{"formula": "chalcopyrite AgInTe2", "xc": "r2SCAN", "unit cell volume [Å³]": 544.9, "number of atoms in the cell": 16}
{"formula": "A-type Sc2O3", "xc": "PBE", "unit cell volume [Å³]": 55.93, "number of atoms in the cell": 5}
{"formula": "BaSb", "sg": "#187", "xc": "r2SCAN", "unit cell volume [Å³]": 174.9, "number of formula units Z": 2}
{"formula": "CdPbO2", "sg": "P4mm", "xc": "LDA", "unit cell volume (4 atoms) [Å³]": 64.64}